According to hybrid DFT (HSE06), a neutral v_Mn center in Mn2SnF6 (P-31m) (27-site supercell) has a mean outward shift of the defect site's first shell of neighbours of 0.304 Å and a largest shift of a host atom of 0.469 Å.
At the DFT (r2SCAN) level, a neutral v_Se center in Hg3ZnS2Se2 (Pmm2) (32-site supercell) shows a mean outward shift of the defect site's first shell of neighbours of -0.135 Å and a largest shift of a host atom of 0.827 Å.
At the DFT (r2SCAN) level, a neutral Zn_Al center (next to 4 Ag, 3 Al and 5 Zn) in Ag3Zn4Al4 (P-1) (33-site supercell) shows a mean outward shift of the defect site's first shell of neighbours of -0.009 Å and a largest shift of a host atom of 0.033 Å.
At the DFT (r2SCAN) level, a neutral v_Sn center in Ti2NbSn (P4/mmm) (32-site supercell) shows a mean outward shift of the defect site's first shell of neighbours of -0.058 Å and a largest shift of a host atom of 0.091 Å.
According to DFT (r2SCAN), a neutral In_Cu center in InCuHfSe3 (Cmcm) (36-site supercell) has a mean outward shift of the defect site's first shell of neighbours of 0.128 Å and a largest shift of a host atom of 0.186 Å.
According to DFT (r2SCAN), a neutral In vacancy (site 2 of 3) in In3Al5PAs7 (Pm) (32-atom cell) has a mean outward shift of the defect site's first shell of neighbours of -0.119 Å and a largest shift of a host atom of 0.197 Å.
At the DFT (r2SCAN) level, a neutral v_Hg center (site 4 of 5) in CdHg5Te6 (P3m1) (36-site supercell) shows a mean outward shift of the defect site's first shell of neighbours of -0.241 Å and a largest shift of a host atom of 0.288 Å.
According to DFT (r2SCAN), a neutral Al_Ag center in Ca2AgAl7 (P4mm) (40-site supercell) has a mean outward shift of the defect site's first shell of neighbours of 0.043 Å and a largest shift of a host atom of 0.047 Å.